Simulation summary

SnNiAuPd [P3m1, #156] by HSE06 -> frequency of the lowest Γ-point optical mode (negative values denote imaginary frequencies) 87.98 cm⁻¹
Li4Co3IrTe8 [R-3m] by SevenNet-l3i5 (machine-learned potential) -> mean atomic volume 26 Å3/atom
W3Si5C8 [Cm, #8], substitutional Ga on the Si site (Ga_Si) (site 5 of 5), substituted fraction x = 1/10 by vdW-DF2 (remark: doubtful: it includes the strain energy of another functional's geometry) -> energy of substitution 1.2 eV
baddeleyite (ZrO2), Nb–F defect pair (Nb_Zr–F_i) by r2SCAN (remark: Nb_Zr–F_i can rearrange into a lower defect) -> (+/0) defect level above the top of the valence band 0.42 eV, (0/-) defect level above the top of the valence band 3.37 eV, (-/2-) defect level above the top of the valence band 3.81 eV
Ag2Cs3Br6 [I4/mmm, #139] by r2SCAN+rVV10 -> shortest Ag–Br bond length 2.68 angstrom, shortest Cs–Br bond length 3.57 angstrom
Al2GaRu2NiHf3 [Amm2, #38] by r2SCAN -> interband imaginary permittivity ε″ at 3 eV 17, interband imaginary permittivity ε″ at 5 eV 11
rocksalt TmSb, hole-type charge carriers by HSE06 -> peak τ-scaled power factor σS²/τ at 300 K 0.18 ×10¹⁰ W/(m K² s), peak τ-scaled power factor σS²/τ at 600 K 0.79 ×10¹⁰ W/(m K² s), peak τ-scaled power factor σS²/τ at 900 K 1.7 ×10¹⁰ W/(m K² s)
N2H8InF5 [C2/c, #15] by r2SCAN+rVV10 -> E above hull 0.0 meV per atom, cohesive energy Ec 3.66 eV atom⁻¹, ρ_calc 2.76 g cm⁻³
MnMoAs2 [P21/m, #11], double counting: fixed, bands: r2scan, kelvin: 600 by r2SCAN+DMFT at 600 K with a fixed double counting -> magnetic-ion character at the poorer band edge in DMFT, set to 0 if gapless or if a wide band determines the gap 0.00 %, site-averaged persistent magnetic moment μ_Mn in DMFT 3.22 μB
ordered YIn0.75Ga0.25 [P4/mmm, #123] by r2SCAN -> 400–700 nm absorption cross section per volume of a sphere in water in the small-particle limit 14 μm²/μm³, 700–1350 nm absorption cross section per volume of a sphere in water in the small-particle limit 3.9 μm²/μm³
fcc Al(100) on zinc-blende BeTe(100), coincidence cell 2 by r2SCAN+rVV10 (remark: this method failed a lab check: work of separation) -> work of interfacial separation 0.990 J m-2
ZrURbTe5 [Pmma, #51] by HSE06 -> theoretical VBM–CBM gap 0.0 eV
δ-Al3Pd2, +2.25% [0001]/[11-20] shear strain by N12 -> theoretical VBM–CBM gap 0.0 eV
melilite-type Be2LiNa2F7 (101), top layer F (out of 3 F), then Na, 2 F (out of 3 F) and Be, from the bulk band edges by r2SCAN -> CBM depth below vacuum 1.1 eV
ScTaAl2 [P4/mmm] by r2SCAN -> normalized volume derivative of the magnetic moment, (V/M)(dM/dV) 1.18, bulk modulus 116 GPa
NiBiAgF6 [P-31c, #163] by r2SCAN+U -> Curie-Weiss temperature θCW -1.5 K
trigonal GeO2(10-11)/orthorhombic GeSe(100) heterostructure by r2SCAN+rVV10 with HSE06 band edges -> valence band offset of GeO2 with respect to GeSe -3.39 eV, conduction band offset of GeO2 with respect to GeSe 0.71 eV
Cu4Y2LaGe4 [Immm, #71] by r2SCAN -> bare Drude plasma energy 3.02 eV, unscreened plasma energy (minimum over polarisation directions) 2.54 eV, position of the lowest plasmon resonance 14.98 eV, percentage of solar radiation absorbed by an opaque slab 52 %, visible light transmission (VLT) through a 10 nm film 24 %, hyperbolic bandwidth 0.00 eV
TiCuO3 [P-1, #2] by r2SCAN -> theoretical Eg^dir 1.36 eV
ordered In0.25Al0.75N [Cm, #8], neutral Al vacancy (V_Al), Wyckoff position 2a at (0.75, 0, 0.09), Al-rich limit by r2SCAN -> unrelaxed defect formation energy 10.26 eV, variation of the total magnetic moment 3 μB
Ga11Ca3 [Immm, #71] by r2SCAN -> reflectance at a wavelength of 450 nm 67 %, reflectance at a wavelength of 550 nm 63 %, reflectance at a wavelength of 633 nm 63 %, reflectance at a wavelength of 650 nm 63 %
Al3Zr3C5 [P63/mmc, #194] by r2SCAN -> theoretical VBM–CBM gap 0.0 eV; vs experiment: band gap = 0 eV (metallic, no gap)
RuHg2RbBr8 [P-1, #2] by r2SCAN+rVV10 -> effective mass mn* for electrons 3° away from [1−11] 3.9 m_e, effective mass mn* for electrons 6° away from [1−1−1] 9.0 m_e, effective mass mn* for electrons 16° away from [110] 17 m_e
Pd2V [Immm, #71] by PBEsol -> bulk modulus 223 GPa
NpSrNa2Br8 [P2/m, #10] by r2SCAN+rVV10 -> effective mass mn* for electrons 15° away from [101] 14 m_e, me* along b 20 m_e
Li3TlKI5 [Cm, #8] by TASK -> electron effective mass 1.99 m_e
TaGa2O5 [Pna21, #33] by r2SCAN -> magnetization M 0.0 μB/atom
tetragonal TeO2(110)/monoclinic LuTaO4(010) heterostructure by r2SCAN+rVV10 with HSE06 band edges -> valence band offset of TeO2 with respect to LuTaO4 1.39 eV, conduction band offset of TeO2 with respect to LuTaO4 -0.194 eV
Cu3SeBr2 [Imm2, #44] by r2SCAN -> magnetization M 0.0 μB/atom
LuAgV2Te4 [P21/m] by r2SCAN -> mean atomic volume 26 Å3/atom
VSn2La12NaO24 [R-3, #148] by r2SCAN (remark: the magnetic order is undecided) -> largest atom-resolved magnetic moment 1.59 μB, Js 0.03 T, energy of the lowest non-ferromagnetic order relative to the ferromagnetic state 0.0 meV per magnetic atom
ZnSr2O3 (101) [Pnma, #62], top layer Zn, then O by r2SCAN -> occupied surface-state level above the bulk VBM 0.38 eV, onset of empty surface states below the bulk CB edge 0.31 eV, azimuthally averaged tensile surface stress 0.8 N/m